Q: What does r²SCAN give for the Ca-Pd-Au compound Ca<sub>4</sub>PdAu<sub>3</sub> (Pmm2)?
A: The convex hull distance ΔE<sub>hull</sub> is 2 meV/atom, the cohesive energy E<sub>c</sub> is 3.66 eV/atom, the density of states at the Fermi energy is 0.41 per eV per atom, the bare electronic specific heat coefficient γ is 7.76 mJ/(mol K²), the crystal density is 7.19 g/cm3 and the formation energy E<sub>f</sub> calculated with spin–orbit coupling (SOC) is -0.819 eV/atom.

Task: estimate the r²SCAN result for Ru<sub>6</sub>Al<sub>5</sub>As (ruthenium aluminum arsenide) (Immm).
Answer: convex hull distance ΔE<sub>hull</sub> 0.0 meV/atom, cohesive energy E<sub>c</sub> 5.54 eV/atom, density of states at the Fermi energy 0.60 per eV per atom, bare electronic specific heat coefficient γ 16.9 mJ/(mol K²) and crystal density 8.51 g/cm3

Task: estimate the r²SCAN result for Sr<sub>4</sub>Sn<sub>5</sub>Si<sub>2</sub> (strontium tin silicide) (P2/m).
Answer: convex hull distance ΔE<sub>hull</sub> 70 meV/atom, cohesive energy E<sub>c</sub> 3.51 eV/atom, density of states at the Fermi energy 0.43 per eV per atom, bare electronic specific heat coefficient γ 11.2 mJ/(mol K²), crystal density 5.03 g/cm3 and formation energy E<sub>f</sub> calculated with spin–orbit coupling (SOC) -0.530 eV/atom

Task: estimate the r²SCAN result for the Rh-Cr-Ga compound Rh<sub>2</sub>CrGa (I4/mmm).
Answer: convex hull distance ΔE<sub>hull</sub> 0.0 meV/atom, cohesive energy E<sub>c</sub> 4.80 eV/atom, density of states at the Fermi energy 0.42 per eV per atom, bare electronic specific heat coefficient γ 3.96 mJ/(mol K²) and crystal density 10.02 g/cm3

Q: What does r²SCAN give for IrInSn2 (Cmcm)?
A: The convex hull distance ΔE<sub>hull</sub> is 129 meV/atom, the cohesive energy E<sub>c</sub> is 4.17 eV/atom, the density of states at the Fermi energy is 0.30 per eV per atom, the bare electronic specific heat coefficient γ is 2.84 mJ/(mol K²), the crystal density is 10.51 g/cm3 and the formation energy E<sub>f</sub> calculated with spin–orbit coupling (SOC) is -0.148 eV/atom.

Task: estimate the r²SCAN result for Ag<sub>2</sub>Cu<sub>2</sub>F<sub>5</sub> (silver copper fluoride) (Cm).
Answer: convex hull distance ΔE<sub>hull</sub> 129 meV/atom, cohesive energy E<sub>c</sub> 3.37 eV/atom, density of states at the Fermi energy 0.32 per eV per atom, bare electronic specific heat coefficient γ 6.84 mJ/(mol K²) and crystal density 6.17 g/cm3

Task: estimate the r²SCAN result for NiAs-type NiTe (P63/mmc).
Answer: convex hull distance ΔE<sub>hull</sub> 46 meV/atom, cohesive energy E<sub>c</sub> 3.61 eV/atom, density of states at the Fermi energy 0.62 per eV per atom, bare electronic specific heat coefficient γ 2.94 mJ/(mol K²), crystal density 8.36 g/cm3 and formation energy E<sub>f</sub> calculated with spin–orbit coupling (SOC) -0.142 eV/atom
In the lab, it shows a cohesive energy of 660 kJ/mol (heats of formation), a density of 8.47 g/cm³ (imgreite, calculated from X-ray cell) and a formation enthalpy of -8.52 kcal/mol (NiAs type, 298 K).

Q: What does r²SCAN give for the Sc-Ti-Ir compound ScTiIr<sub>2</sub> (P4/mmm)?
A: The convex hull distance ΔE<sub>hull</sub> is 13 meV/atom, the cohesive energy E<sub>c</sub> is 6.77 eV/atom, the density of states at the Fermi energy is 0.49 per eV per atom, the bare electronic specific heat coefficient γ is 4.60 mJ/(mol K²), the crystal density is 12.54 g/cm3 and the formation energy E<sub>f</sub> calculated with spin–orbit coupling (SOC) is -1.016 eV/atom.

Task: estimate the r²SCAN result for the Ag-Ga-Sn compound AgGa<sub>6</sub>Sn (P-1).
Answer: convex hull distance ΔE<sub>hull</sub> 133 meV/atom, cohesive energy E<sub>c</sub> 2.77 eV/atom, density of states at the Fermi energy 0.36 per eV per atom, bare electronic specific heat coefficient γ 6.72 mJ/(mol K²), crystal density 6.85 g/cm3 and formation energy E<sub>f</sub> calculated with spin–orbit coupling (SOC) 0.131 eV/atom

Q: What does r²SCAN give for Ba2Ni3Al9 (C2/c)?
A: The convex hull distance ΔE<sub>hull</sub> is 196 meV/atom, the cohesive energy E<sub>c</sub> is 3.88 eV/atom, the density of states at the Fermi energy is 0.25 per eV per atom, the bare electronic specific heat coefficient γ is 8.4 mJ/(mol K²) and the crystal density is 4.59 g/cm3.

Task: estimate the r²SCAN result for Hf3Rh2IrGa3 (P-62m).
Answer: convex hull distance ΔE<sub>hull</sub> 33 meV/atom, cohesive energy E<sub>c</sub> 5.94 eV/atom, density of states at the Fermi energy 0.40 per eV per atom, bare electronic specific heat coefficient γ 8.37 mJ/(mol K²), crystal density 12.72 g/cm3 and formation energy E<sub>f</sub> calculated with spin–orbit coupling (SOC) -0.870 eV/atom

Task: estimate the r²SCAN result for the Rh-Ir compound Rh<sub>4</sub>Ir<sub>5</sub> (I4/mmm).
Answer: convex hull distance ΔE<sub>hull</sub> 0.0 meV/atom, cohesive energy E<sub>c</sub> 6.40 eV/atom, density of states at the Fermi energy 0.94 per eV per atom, bare electronic specific heat coefficient γ 19.89 mJ/(mol K²), crystal density 18.13 g/cm3 and formation energy E<sub>f</sub> calculated with spin–orbit coupling (SOC) -0.042 eV/atom

Task: estimate the r²SCAN result for BiGe<sub>2</sub>Pd<sub>9</sub> (P4/mmm).
Answer: convex hull distance ΔE<sub>hull</sub> 70 meV/atom, cohesive energy E<sub>c</sub> 4.21 eV/atom, density of states at the Fermi energy 0.25 per eV per atom, bare electronic specific heat coefficient γ 7.1 mJ/(mol K²), crystal density 11.63 g/cm3 and formation energy E<sub>f</sub> calculated with spin–orbit coupling (SOC) -0.282 eV/atom

Task: estimate the r²SCAN result for AsSc<sub>3</sub>Te (P2<sub>1</sub>/m).
Answer: convex hull distance ΔE<sub>hull</sub> 66 meV/atom, cohesive energy E<sub>c</sub> 4.62 eV/atom, density of states at the Fermi energy 0.54 per eV per atom, bare electronic specific heat coefficient γ 6.40 mJ/(mol K²), crystal density 4.93 g/cm3 and formation energy E<sub>f</sub> calculated with spin–orbit coupling (SOC) -1.168 eV/atom

Task: estimate the r²SCAN result for Zr<sub>3</sub>NbN (zirconium niobium nitride) (Pm-3m).
Answer: convex hull distance ΔE<sub>hull</sub> 78 meV/atom, cohesive energy E<sub>c</sub> 6.41 eV/atom, density of states at the Fermi energy 0.57 per eV per atom, bare electronic specific heat coefficient γ 6.75 mJ/(mol K²) and crystal density 6.95 g/cm3

Q: What does r²SCAN give for the Mg-Pt-Sn compound Mg<sub>6</sub>Pt<sub>2</sub>Sn (Immm)?
A: The convex hull distance ΔE<sub>hull</sub> is 75 meV/atom, the cohesive energy E<sub>c</sub> is 3.27 eV/atom, the density of states at the Fermi energy is 0.38 per eV per atom, the bare electronic specific heat coefficient γ is 8.10 mJ/(mol K²), the crystal density is 5.88 g/cm3 and the formation energy E<sub>f</sub> calculated with spin–orbit coupling (SOC) is -0.488 eV/atom.